DFT results

NdBr3 (Cmcm), holes
functional: r2SCAN + SOC
thermoelectric power at 900 K and a carrier density of 1e+18 cm⁻³: 675 μV K⁻¹
thermoelectric power at 900 K and a carrier density of 1e+19 cm⁻³: 477 μV K⁻¹
thermoelectric power at 900 K and a carrier density of 1e+20 cm⁻³: 284 μV K⁻¹
thermoelectric power at 900 K and a carrier density of 1e+21 cm⁻³: 121 μV K⁻¹

GaAlTe2 (P-6m2), electrons
functional: HSE06 + SOC
thermoelectric power at 900 K and a carrier density of 1e+18 cm⁻³: -620 μV K⁻¹
thermoelectric power at 900 K and a carrier density of 1e+19 cm⁻³: -430 μV K⁻¹
thermoelectric power at 900 K and a carrier density of 1e+20 cm⁻³: -238 μV K⁻¹
thermoelectric power at 900 K and a carrier density of 1e+21 cm⁻³: -100 μV K⁻¹

LaZn2PN4 (I-42m), holes
functional: r2SCAN + SOC
thermoelectric power at 900 K and a carrier density of 1e+18 cm⁻³: 786 μV K⁻¹
thermoelectric power at 900 K and a carrier density of 1e+19 cm⁻³: 587 μV K⁻¹
thermoelectric power at 900 K and a carrier density of 1e+20 cm⁻³: 392 μV K⁻¹
thermoelectric power at 900 K and a carrier density of 1e+21 cm⁻³: 208 μV K⁻¹

trigonal AgMgGaF6 (P-31c), free holes
functional: r2SCAN + SOC
remark: The holes are so heavy that they may hop rather than move in bands, which the calculation assumes
thermoelectric power at 900 K and a carrier density of 1e+18 cm⁻³: 872 μV K⁻¹
thermoelectric power at 900 K and a carrier density of 1e+19 cm⁻³: 673 μV K⁻¹
thermoelectric power at 900 K and a carrier density of 1e+20 cm⁻³: 475 μV K⁻¹
thermoelectric power at 900 K and a carrier density of 1e+21 cm⁻³: 275 μV K⁻¹

orthorhombic Mg2CdSeS2 (Cmc2_1), electrons as charge carriers
functional: r2SCAN + SOC
thermoelectric power at 900 K and a carrier density of 1e+18 cm⁻³: -460 μV K⁻¹
thermoelectric power at 900 K and a carrier density of 1e+19 cm⁻³: -266 μV K⁻¹
thermoelectric power at 900 K and a carrier density of 1e+20 cm⁻³: -103 μV K⁻¹

orthorhombic Hg4Te3Se (Pmn2_1), electrons as charge carriers
functional: HSE06 + SOC
thermoelectric power at 900 K and a carrier density of 1e+18 cm⁻³: -75 μV K⁻¹
thermoelectric power at 900 K and a carrier density of 1e+19 cm⁻³: -92 μV K⁻¹

monoclinic MgGa4O7 (C2/c), electrons as charge carriers
functional: r2SCAN + SOC
thermoelectric power at 900 K and a carrier density of 1e+18 cm⁻³: -495 μV K⁻¹
thermoelectric power at 900 K and a carrier density of 1e+19 cm⁻³: -300 μV K⁻¹
thermoelectric power at 900 K and a carrier density of 1e+20 cm⁻³: -127 μV K⁻¹

iridarsenite (IrAs2) (P2_1/c), electrons as charge carriers
functional: r2SCAN + SOC
remark: The undoped crystal's own electrons and holes change the coefficient by 10 μV/K or more up to 10¹⁹ per cm³ at 900 K, and the second set's often at heavier doping and lower temperature too. Those values hang on the gap, and on giving electrons and holes the same relaxation time. r2SCAN usually makes a gap too narrow. HSE06 gives these bands a gap of 1.28 eV
thermoelectric power at 900 K and a carrier density of 1e+18 cm⁻³: -56 μV K⁻¹
thermoelectric power at 900 K and a carrier density of 1e+19 cm⁻³: -515 μV K⁻¹
thermoelectric power at 900 K and a carrier density of 1e+20 cm⁻³: -351 μV K⁻¹
thermoelectric power at 900 K and a carrier density of 1e+21 cm⁻³: -188 μV K⁻¹

olivine NaYGeO4, free holes
functional: r2SCAN + SOC
thermoelectric power at 900 K and a carrier density of 1e+18 cm⁻³: 800 μV K⁻¹
thermoelectric power at 900 K and a carrier density of 1e+19 cm⁻³: 601 μV K⁻¹
thermoelectric power at 900 K and a carrier density of 1e+20 cm⁻³: 403 μV K⁻¹
thermoelectric power at 900 K and a carrier density of 1e+21 cm⁻³: 206 μV K⁻¹

monoclinic Sr2Bi2O2Se3 (C2/m), free holes
functional: r2SCAN + SOC
remark: The undoped crystal's own electrons and holes change the coefficient by 10 μV/K or more up to 10¹⁸ per cm³ at 900 K, and the second set's often at heavier doping and lower temperature too. Those values hang on the gap, and on giving electrons and holes the same relaxation time. r2SCAN usually makes a gap too narrow. HSE06 gives these bands a gap of 1.24 eV
thermoelectric power at 900 K and a carrier density of 1e+18 cm⁻³: 582 μV K⁻¹
thermoelectric power at 900 K and a carrier density of 1e+19 cm⁻³: 431 μV K⁻¹
thermoelectric power at 900 K and a carrier density of 1e+20 cm⁻³: 246 μV K⁻¹
thermoelectric power at 900 K and a carrier density of 1e+21 cm⁻³: 92 μV K⁻¹

monoclinic Ge3Te2Se (C2/m), free holes
functional: r2SCAN + SOC
remark: The undoped crystal's own electrons and holes change the coefficient by 10 μV/K or more up to 10¹⁸ per cm³ at 300 K, up to 10¹⁹ at 600 K and up to 10²⁰ at 900 K, and the second set's often at heavier doping and lower temperature too. Those values hang on the gap, and on giving electrons and holes the same relaxation time. r2SCAN usually makes a gap too narrow. HSE06 gives these bands a gap of 0.31 eV
thermoelectric power at 900 K and a carrier density of 1e+18 cm⁻³: 59 μV K⁻¹
thermoelectric power at 900 K and a carrier density of 1e+19 cm⁻³: 102 μV K⁻¹
thermoelectric power at 900 K and a carrier density of 1e+20 cm⁻³: 193 μV K⁻¹
thermoelectric power at 900 K and a carrier density of 1e+21 cm⁻³: 93 μV K⁻¹

tetragonal AgO (I4_1/a), free holes
functional: HSE06 + SOC
thermoelectric power at 900 K and a carrier density of 1e+18 cm⁻³: 44 μV K⁻¹
thermoelectric power at 900 K and a carrier density of 1e+19 cm⁻³: 511 μV K⁻¹
thermoelectric power at 900 K and a carrier density of 1e+20 cm⁻³: 393 μV K⁻¹
thermoelectric power at 900 K and a carrier density of 1e+21 cm⁻³: 202 μV K⁻¹